PET-OMat-S (machine-learned potential) predicts that ScInAl2N4 (space group C2/m) has a Voigt–Reuss–Hill shear modulus of 132.1 GPa, a VRH-averaged elastic modulus E of 324.6 GPa, a Poisson's ratio ν_H in the Hill approximation of 0.228, a polycrystalline longitudinal sound velocity of 8.314 km/s, an aggregate shear-wave velocity V_S of 4.933 km/s and a Debye temperature from elastic constants of 747.2 K.
PET-OMat-S (machine-learned potential) predicts that cubic Laves phase TiCo₂ has a Voigt–Reuss–Hill shear modulus of 93.28 GPa, a VRH-averaged elastic modulus E of 236.2 GPa, an elastic stiffness constant C11 of 269.1 GPa, an elastic stiffness constant C12 of 118.3 GPa, an elastic stiffness constant C44 of 107.5 GPa and a Poisson's ratio ν_H in the Hill approximation of 0.266.
MACE-MPA-0 (machine-learned potential) gives ordered ThSi₀.₇₅Ge₀.₂₅Se (space group #12) a Voigt–Reuss–Hill shear modulus of 52.35 GPa, a VRH-averaged elastic modulus E of 131.3 GPa, a largest normal-mode wavenumber at the simulation cell's Brillouin-zone center of 247.5 cm-1, a Poisson's ratio ν_H in the Hill approximation of 0.254, a polycrystalline longitudinal sound velocity of 4.399 km/s and an aggregate shear-wave velocity V_S of 2.525 km/s.
GGA-PBEsol predicts that Ca₂ZnO₃ (space group #71) has a Voigt–Reuss–Hill shear modulus of 39.16 GPa, a VRH-averaged elastic modulus E of 106.7 GPa, a Poisson's ratio ν_H in the Hill approximation of 0.363, a polycrystalline longitudinal sound velocity of 6.434 km/s and an aggregate shear-wave velocity V_S of 2.986 km/s.